DFT results

CaRh2O4 (No. 227), temperature: 600 K by r2SCAN meta-GGA → frequency at 50% cumulative lattice thermal conductivity 74 cm⁻¹, frequency at 90% cumulative lattice thermal conductivity 224 cm⁻¹
CuZrTiO5 (No. 19), temperature: 600 K by r2SCAN meta-GGA → frequency at 50% cumulative lattice thermal conductivity 65 cm⁻¹, frequency at 90% cumulative lattice thermal conductivity 387 cm⁻¹
CaYAgSe3 (No. 11), temperature: 300 K by r²SCAN+rVV10 → frequency at 50% cumulative lattice thermal conductivity 31 cm⁻¹, frequency at 90% cumulative lattice thermal conductivity 148 cm⁻¹
BaCaMgAsP (Cmc21), at 300 K by r²SCAN+rVV10 → frequency at 50% cumulative lattice thermal conductivity 46 cm⁻¹, frequency at 90% cumulative lattice thermal conductivity 150 cm⁻¹
KEuMo2O8 (No. 2), temperature: 300 K by r2SCAN meta-GGA → frequency at 50% cumulative lattice thermal conductivity 44 cm⁻¹, frequency at 90% cumulative lattice thermal conductivity 239 cm⁻¹
Sr2HoRuO6 (P21/c), at 600 K by r2SCAN meta-GGA → frequency at 50% cumulative lattice thermal conductivity 60 cm⁻¹, frequency at 90% cumulative lattice thermal conductivity 185 cm⁻¹
SiSeS (No. 14), temperature: 300 K by r²SCAN+rVV10 → frequency at 50% cumulative lattice thermal conductivity 44 cm⁻¹, frequency at 90% cumulative lattice thermal conductivity 181 cm⁻¹
ZnAl4O7 (C2/c), at 300 K by r2SCAN meta-GGA → frequency at 50% cumulative lattice thermal conductivity 65 cm⁻¹, frequency at 90% cumulative lattice thermal conductivity 369 cm⁻¹